When triclinic C20H14MnO10 (P-1) is calculated with r²SCAN+rVV10, the bulk-to-shear modulus ratio is 2.22, the longitudinal wave velocity is 4.29 km s⁻¹, the shear-wave speed cs is 2.28 km s⁻¹, the average sound velocity is 2.54 km s⁻¹, the Debye temperature is 360 K and the glass limit of κ_lat is 1.1 W m⁻¹ K⁻¹. When electrons in the conduction band of TlSe-type GaInTe2 is calculated with r²SCAN + spin-orbit coupling (remark: The undoped crystal's own electrons and holes change the coefficient by 10 μV/K or more up to 10²⁰ per cm³ at 300 K, up to 10²⁰ at 600 K and up to 10²⁰ at 900 K, and the second set's often at heavier doping and lower temperature too. Those values hang on the overlap, and on giving electrons and holes the same relaxation time. r2SCAN can close a real gap. HSE06 gives these bands a gap of 0.05 eV), the thermopower S with 1e+18 carriers/cm³ at 300 K is -16 μV/K, the thermopower S with 1e+19 carriers/cm³ at 300 K is -33 μV/K, the thermopower S with 1e+20 carriers/cm³ at 300 K is -93 μV/K and the thermopower S with 1e+21 carriers/cm³ at 300 K is -24 μV/K. We ran r²SCAN on triclinic MoBi14O24 (P1) and found that its refractive index for light polarized at θ = 76° from z and φ = −97° from x is 2.268, its refractive index for light polarized at θ = 87° from z and φ = 172° from x is 2.272 and its refractive index for light polarized at θ = 14° from z and φ = 69° from x is 2.291. We ran r²SCAN on monoclinic Pb3GeO5 (P21) (remark: signs depend on the cell's orientation) and found that its electronic EO coefficient r61^el is -0.01 pm/V, its electronic EO coefficient r63^el is -0.16 pm/V, its electronic EO coefficient r32^el is -0.07 pm/V, its electronic EO coefficient r43^el is -0.07 pm/V, its electronic EO coefficient r22^el is 0.42 pm/V and its electronic EO coefficient r52^el is -0.17 pm/V. We ran r²SCAN on a neutral Si-site vacancy in tetragonal Ta5Si3 (site 4a at 0 0 0.25, Si-rich) and found that its unrelaxed defect formation energy is 3.35 eV and its variation of the total magnetic moment is 0.0 Bohr magnetons. When NaAgTlAlS4 (I-4) (on the lattice of CuAgTlAlS4) is calculated with r²SCAN, the computed band gap is 1.7 eV. We ran r²SCAN on rhombohedral MgHg4SeTe4 (R3m) and found that its ΔEf is -0.4 eV per atom. When monoclinic Ta2Te3 (C2/m) is calculated with r²SCAN+rVV10, the elastic stiffness C11 is 42.9 GPa, the elastic stiffness C12 is 15.9 GPa, the elastic stiffness C13 is 13.7 GPa, the elastic stiffness C22 is 135 GPa, the elastic stiffness C23 is 24.6 GPa and the elastic stiffness C33 is 173 GPa. We ran r²SCAN on trigonal RuCu2Ba3O9 (P-3m1) (at 300 K) and found that its heat-carrier mean free path (median) is 6.4 nm, its median heat-carrier speed is 2.7 km s⁻¹ and its median lifetime of heat-carrying phonons is 2.7 ps. We ran HSE06 + spin-orbit coupling on valence-band holes in cubic Sn2Ag3Si3P6 (I-43m) and found that its thermopower S with 1e+18 carriers/cm³ at 300 K is 648 μV/K, its thermopower S with 1e+19 carriers/cm³ at 300 K is 449 μV/K, its thermopower S with 1e+20 carriers/cm³ at 300 K is 249 μV/K and its thermopower S with 1e+21 carriers/cm³ at 300 K is 44 μV/K. We ran r²SCAN+rVV10 with HSE06 band edges on an O-site vacancy in monoclinic C12H6Li2O4 (P21/c) (site 4e at 0.1 0.67 0.57) and found that its 0–0 transition energy for electron capture starting from charge state +1 is 1.77 eV, its Franck–Condon shift for electron capture at charge +1 is 1.05 eV, its mean phonon energy of the q → q − 1 electron-capture transition with q = +1 is 74 meV, its lower bound on the electron–phonon coupling strength (Huang–Rhys S) for electron capture at defect charge +1 is 14.1, its classical electron capture barrier ΔEb (initial charge +1) is 0.12 eV and its luminescence band maximum for radiative capture of an electron by the defect with charge +1 is 0.72 eV. When trigonal Sn4PtS10 (P-3m1) is calculated with rev-vdW-DF2, the calculated density is 4.984 g/cc, the mean nearest-neighbour distance is 2.555 Å, the cell length a is 3.663 Å, the lattice constant c is 28.40 Å and the mean bond length between the Pt site and its 6 nearest neighbours is 2.421 Å. We ran r²SCAN on orthorhombic Al3IrSc4 (Pmmm) and found that its volume-normalised absorption cross-section of a small spherical particle in water over 400–700 nm is 14 μm²/μm³ and its volume-normalised absorption cross-section of a small spherical particle in water over 700–1350 nm is 3.7 μm²/μm³. When electrons in the conduction band of tetragonal Ta2La2CaN6 (I4/mmm) is calculated with r²SCAN + spin-orbit coupling (remark: The undoped crystal's own electrons and holes change the coefficient by 10 μV/K or more up to 10¹⁹ per cm³ at 600 K and up to 10¹⁹ at 900 K, and the second set's often at heavier doping and lower temperature too. Those values hang on the gap, and on giving electrons and holes the same relaxation time. r2SCAN usually makes a gap too narrow. HSE06 gives these bands a gap of 0.78 eV), the largest ratio of power factor to scattering time at 300 K is 6.4 ×10¹⁰ W/(m K² s), the largest ratio of power factor to scattering time at 600 K is 20 ×10¹⁰ W/(m K² s) and the largest ratio of power factor to scattering time at 900 K is 35 ×10¹⁰ W/(m K² s). We ran r²SCAN+rVV10 on Mg (0001) covered by TiAl (101) and found that its work of separation (WoS) is 2.04 J m⁻², its shortest nearest-neighbor distance across the interface is 2.69 Å and its Φ(TiAl) − Φ(Mg) is 0.565 eV. We ran r²SCAN+rVV10 on a (010)-oriented surface of triclinic Ga2ZnTeSe3 (P1) and found that its γ_surf is 0.6 J m⁻². When orthorhombic MnSrO2Br (Cmcm) is calculated with r²SCAN+U, the ΔEf is -2.5 eV per atom. When Hf3Cu4Si4 (Immm) is calculated with r²SCAN, the shear modulus is 93.1 GPa, the E-modulus is 235 GPa, the negative ratio of transverse to axial strain is 0.26, the calculated density is 9.38 g/cc, the hydrostatic bulk modulus is 164 GPa and the universal elastic anisotropy (AU) is 0.29. When electrons in the conduction band of tetragonal In2GeS (I-42d) is calculated with HSE06 + spin-orbit coupling, the thermopower S with 1e+18 carriers/cm³ at 900 K is -270 μV/K and the thermopower S with 1e+19 carriers/cm³ at 900 K is -129 μV/K. We ran HSE on monoclinic AuAsO2 (P21/m) and found that its computed band gap is 2.4 eV. We ran r²SCAN on rhombohedral MnCe3Na4S8 (R-3m) and found that its Drude plasma energy ħΩ_p is 0.15 eV, its root-mean-square Fermi velocity is 0.13 ×10⁵ m/s, its resistivity–mean free path product (ρλ) is 373 ×10⁻¹⁶ Ω m², its smallest principal plasma frequency is 0.04 eV, its maximum Drude plasma frequency is 0.18 eV and its electrical resistivity times electron mean free path (ρ·λ) for transport along the best axis is 263 ×10⁻¹⁶ Ω m². We ran r²SCAN on tetragonal Al2Au2Ag (P4/mbm) and found that its mean Bader basin volume V_Bader of Ag is 18.7 Å³, its mean Bader basin volume V_Bader of Au is 25.7 Å³ and its mean Bader basin volume V_Bader of Al is 7.3 Å³. We ran r²SCAN+rVV10 on monoclinic La6SiSb2S3 (C2/m) and found that its bandgap calculated with spin–orbit coupling (SOC) is 0.00 eV. When monoclinic ZnCu2SiTeS3 (Cm) is calculated with r²SCAN (remark: signs depend on the cell's orientation), the piezoelectric strain coefficient d31 is -0.3 pC/N, the piezoelectric strain coefficient d32 is -0.8 pC/N, the piezoelectric strain coefficient d33 is 1.5 pC/N and the piezoelectric strain coefficient d35 is -0.4 pC/N.